Simulation summary

Task: estimate the HSE result for YPuI<sub>6</sub> (C2, #5).
Answer: computed energy gap 2.69 eV

Q: What does HSE give for the Ca<sub>Hf</sub>–S<sub>O</sub> complex in monoclinic HfO<sub>2</sub>?
A: The total magnetic moment in charge state +2 is 0 Bohr magnetons, the total magnetic moment in charge state 0 is 0 Bohr magnetons and the total magnetic moment in charge state -2 is 0 Bohr magnetons.

Task: estimate the DD-RSH-CAM result for the point defect N<sub>S</sub> in La<sub>2</sub>Cu<sub>2</sub>O<sub>2</sub>TeS (P4mm, #99) (remark: further charges may be stable).
Answer: (0/-1) charge transition level above the VBM 0.65 eV and (0/-1) charge transition level below the CBM 1.94 eV

Task: estimate the r²SCAN result for Ti<sub>3</sub>C<sub>2</sub>Sb (P6<sub>3</sub>/mmc, #194) (remark: metallic, and in good metals electrons carry most of the heat).
Answer: K/G 1.74, longitudinal sound velocity 7.04 km s⁻¹, shear wave velocity 4.01 km s⁻¹, average sound velocity 4.46 km s⁻¹, θ<sub>D</sub> 561 K and minimum lattice thermal conductivity 1.5 W/m·K

Q: What does r2SCAN with HSE06 band edges give for the interface between VSi<sub>2</sub> and O-terminated diamond(100) (remark: this method failed its lab check)?
A: The n-type barrier height is 3.09 eV and the p-type barrier height is 2.21 eV.

Q: What does r2SCAN+U give for GaV<sub>2</sub>O<sub>5</sub> (C2/c, #15)?
A: The compression modulus is 155 GPa.

Task: estimate the GGA-PBEsol result for Y<sub>5</sub>B (R-3m, #166).
Answer: compression modulus 43 GPa

Q: What does r2SCAN+rVV10 give for Eu<sub>2</sub>SAt<sub>2</sub> (R-3m, #166)?
A: The NN Eu–S separation is 2.99 Å and the NN Eu–At separation is 3.28 Å.

Q: What does r2SCAN+rVV10 give for InSiSe (R-3m, #166)?
A: The E<sub>hull</sub> is 40 meV atom⁻¹, the cohesion energy is 3.79 eV per atom and the mass per unit volume is 4.69 g/cm³.

Q: What does r2SCAN+U give for double perovskite Mn<sub>2</sub>CrSbO<sub>6</sub>?
A: The Néel point is 39 K, the T<sub>ord</sub> (mean field) is 62 K, the Weiss temperature is -95 K, the spin-wave bandwidth is 11 meV, the max. magnon speed is 2.9 km s⁻¹ and the minimum magnon velocity v<sub>min</sub> is 0.96 km s⁻¹.

Task: estimate the r²SCAN result for BiAlPt₂Hf₂ (I4̄2d).
Answer: Bader partial charge averaged over Hf sites 1.79 e, Bader partial charge averaged over Pt sites -2.57 e, Bader partial charge averaged over Al sites 1.73 e and Bader partial charge averaged over Bi sites -0.16 e

Q: What does r²SCAN give for Mg2RhIn5 (Cmcm)?
A: The number of 4d electrons per rhodium atom in filled states is 8.7, the centre of gravity of the occupied Rh 4d states with respect to the Fermi energy is -2.38 eV, the number of 5s electrons per indium atom in filled states is 1.3, the centre of gravity of the occupied In 5s states with respect to the Fermi energy is -5.28 eV, the number of 5p electrons per indium atom in filled states is 2.1 and the centre of gravity of the occupied In 5p states with respect to the Fermi energy is -3.35 eV.

Q: What does r²SCAN give for Ta2Cu3Ge (P63/mmc)?
A: The ω<sub>p</sub> is 3.47 eV, the root-mean-square Fermi velocity is 2.83 ×10⁵ m/s, the ρ<sub>0λ</sub> product is 12.5 ×10⁻¹⁶ Ω m², the smallest intraband plasma frequency is 2.69 eV, the largest principal plasma frequency is 4.64 eV and the ρλ along the most favorable axis is 7.03 ×10⁻¹⁶ Ω m².

Q: What does r²SCAN give for Sr<sub>2</sub>Ag<sub>2</sub>F<sub>7</sub> (C2/m, #12)?
A: The net magnetic moment μ is 0.00 μ_B/atom.

Task: estimate the r2SCAN+rVV10 result for the (001) facet of Sn<sub>4</sub>Te<sub>3</sub>Se (Cmmm, #65) (terminated by Sn<sub>2</sub>Te<sub>2</sub> over Sn<sub>2</sub>TeSe and, on the other side, terminated by Sn<sub>2</sub>TeSe over Sn<sub>2</sub>Te<sub>2</sub>).
Answer: mean surface excess energy per unit area 0.43 J m⁻² and isotropic part of the mean tensile surface stress 0.5 N/m

Q: What does r²SCAN give for the (100) facet of CaSeO<sub>4</sub> (Cmce, #64) (terminated by O over CaSeO<sub>2</sub>, from the bulk band edges)?
A: The surface electron affinity (EA) is 3.65 eV.

Q: What does r2SCAN+rVV10 give for K5CuPoO2 (P4/mmm)?
A: The potassium phonon band centre is 116 cm-1, the copper phonon band centre is 176 cm-1, the polonium phonon band centre is 56 cm-1 and the oxygen phonon band centre is 333 cm-1.

Q: What does r2SCAN with HSE06 band edges give for the point defect C<sub>O</sub> in Li<sub>4</sub>GeO<sub>4</sub> (Cmcm, #63) (Wyckoff position 8g (0.2, 0.54, 0.25), chemical potential limit giving the lowest defect formation energy) (remark: further charges may be stable)?
A: The E<sub>form</sub> (E<sub>F</sub> at midgap) is 4.51 eV.

Q: What does r2SCAN+rVV10 give for Mg<sub>2</sub>Si(111) on top of La<sub>3</sub>TaO<sub>7</sub>(110)?
A: The work of interfacial separation is 1.42 J m⁻², the minimum interfacial distance is 1.95 Å and the interfacial dipole is 2.15 eV.

Task: estimate the r2SCAN+U result for Yb<sub>2</sub>CuGe<sub>4</sub>O<sub>12</sub> (P-1, #2).
Answer: volume per atom 13.0 Å3/atom

Task: estimate the r²SCAN result for SrCaCuO<sub>2</sub>Cl<sub>2</sub> (I4mm, #107).
Answer: in-plane (ab) hole effective mass 0.39 mₑ

Q: What does r²SCAN give for LaMnCoGe<sub>2</sub> (I-4m2, #119)?
A: The compression modulus is 91 GPa.

Q: What does r²SCAN give for Ba<sub>2</sub>Si<sub>5</sub>N<sub>8</sub> (Pmn2<sub>1</sub>, #31)?
A: The shear modulus is 109 GPa and the Young's modulus (Y) is 270 GPa.

Task: estimate the r2SCAN+rVV10 result for Ti<sub>5</sub>Si<sub>4</sub>(001) on top of BaHfN<sub>2</sub>(001).
Answer: minimum interfacial distance 1.96 Å and interfacial dipole 3.01 eV